Computed values

Q: What does PBEsol give for Ag2InAlS2TeSe (space group P1, no. 1)?
A: The volume of the unit cell (24 atoms) is 602.4 Å³.

Task: estimate the WC result for ZrNi2Sb2 (space group I4/mmm).
Answer: unit cell volume 181.2 Å³ and number of formula units Z 2